Computed values

lithium niobium oxide Li8Nb2O9 (P-1), niobium antisite on the lithium site (Nb_Li), Wyckoff 2i, at 0.29 0.63 0.05 in direct coordinates; HSE06 (remark: further charges may be stable); (0/-) charge transition level above the VBM: 4.58 eV; (0/-) charge transition level below the CBM: 0.36 eV; (-/2-) charge transition level above the VBM: 4.80 eV; (-/2-) charge transition level below the CBM: 0.14 eV
Sb2O3 (Pccn), interstitial O; HSE06 (remark: further charges may be stable); (0/2-) charge transition level above the VBM: 1.63 eV; (0/2-) charge transition level below the CBM: 1.56 eV
calcium ferrite-type magnesium aluminate (Pnma), lithium substitutional on magnesium (Li_Mg); HSE06 (remark: further charges may be stable); (0/-) charge transition level above the VBM: 0.62 eV; (0/-) charge transition level below the CBM: 6.51 eV
calcium zinc oxysulfide (P63mc), zinc-site vacancy (V_Zn); HSE06 (remark: further charges may be stable); (4+/2+) charge transition level above the VBM: 0.26 eV; (4+/2+) charge transition level below the CBM: 3.78 eV; (2+/0) charge transition level above the VBM: 0.90 eV; (2+/0) charge transition level below the CBM: 3.14 eV; (0/2-) charge transition level above the VBM: 1.56 eV; (0/2-) charge transition level below the CBM: 2.48 eV
titanium tin oxide TiSnO3 (P21/m), tin-site vacancy (V_Sn); r²SCAN+rVV10 with HSE06 band edges (remark: further charges may be stable); (0/2-) charge transition level above the VBM: 0.82 eV; (0/2-) charge transition level below the CBM: 2.27 eV
Si2ON2 (Cmc21), Fe on Si's site; r²SCAN with HSE06 band edges; (+/0) charge transition level above the VBM: 0.82 eV; (+/0) charge transition level below the CBM: 5.78 eV; (0/-) charge transition level above the VBM: 1.73 eV; (0/-) charge transition level below the CBM: 4.88 eV; (-/2-) charge transition level above the VBM: 4.99 eV; (-/2-) charge transition level below the CBM: 1.62 eV
HfO2 (Pca21), interstitial Ni; HSE06; (+/0) charge transition level above the VBM: 4.40 eV; (+/0) charge transition level below the CBM: 1.68 eV; (0/2-) charge transition level above the VBM: 5.00 eV; (0/2-) charge transition level below the CBM: 1.08 eV
barium zirconium oxide Ba3Zr2O7 (I4/mmm), fluorine substitutional on oxygen (F_O), on the 4e position, fractional coordinates 0, 0, 0.31; r²SCAN with HSE06 band edges (remark: further charges may be stable); (+/0) charge transition level above the VBM: 4.68 eV; (+/0) charge transition level below the CBM: 0.00 eV
magnesium phosphide (Ia-3), lithium substitutional on magnesium (Li_Mg); r²SCAN with HSE06 band edges (remark: further charges may be stable); (3+/0) charge transition level above the VBM: 0.06 eV; (3+/0) charge transition level below the CBM: 2.19 eV; (0/-) charge transition level above the VBM: 0.33 eV; (0/-) charge transition level below the CBM: 1.92 eV
CdCu2Se2SiTe2 (Fmm2), lithium substitutional on cadmium (Li_Cd); r²SCAN+rVV10 with HSE06 band edges; (0/-) charge transition level above the VBM: 0.04 eV; (0/-) charge transition level below the CBM: 1.14 eV
AsBBa3O3 (P63/mmc), iron substitutional on barium (Fe_Ba), site 2b, x/a = 0, y/b = 0, z/c = 0.25; HSE06; (0/-) charge transition level above the VBM: 1.92 eV; (0/-) charge transition level below the CBM: 0.38 eV; (-/2-) charge transition level above the VBM: 2.16 eV; (-/2-) charge transition level below the CBM: 0.13 eV
InS (R3m), As on S's site, site 3a at 0 0 0.5; r²SCAN+rVV10 with HSE06 band edges; (0/-) charge transition level above the VBM: 0.32 eV; (0/-) charge transition level below the CBM: 1.34 eV
zinc-blende GaAs (F-43m), B on Ga's site next to N on As's site; HSE06 (remark: B_Ga–N_As(-2) has rearranged away from the named sites); (0/2-) charge transition level above the VBM: 0.80 eV; (0/2-) charge transition level below the CBM: 0.55 eV
wurtzite beryllium selenide, lithium interstitial (Li_i); HSE06; (+/0) charge transition level above the VBM: 4.02 eV; (+/0) charge transition level below the CBM: 0.10 eV
2H-barium nickelate, oxygen-site vacancy (V_O); r²SCAN with HSE06 band edges; (2+/+) charge transition level above the VBM: 1.12 eV; (2+/+) charge transition level below the CBM: 2.13 eV; (+/0) charge transition level above the VBM: 1.79 eV; (+/0) charge transition level below the CBM: 1.46 eV; (0/-) charge transition level above the VBM: 2.46 eV; (0/-) charge transition level below the CBM: 0.79 eV
defect chalcopyrite ZnGa2Se4 (I-4), interstitial H; DD-RSH-CAM; (+/-) charge transition level above the VBM: 2.25 eV; (+/-) charge transition level below the CBM: 0.74 eV